r²SCAN with HSE06 band edges run on C-type lanthanum oxide, carbon-for-oxygen substitution finished: (2-/-) defect level above the top of the valence band = 3.72 eV, (2-/-) defect level below the bottom of the conduction band = 1.20 eV